First-principles data

With DFT-r2SCAN, we obtain for Ba3Cu2 intermetallic (P-3m1, #164) a ⟨ε2^inter⟩ (800–2500 nm) of 25.
With SCAN, we obtain for the point defect Cr_Hf in AlB2-type HfB2 (P6/mmm, #191) (1/8 substitution) (remark: doubtful: it includes the strain energy of another functional's geometry) a substitution energy of 3.19 eV.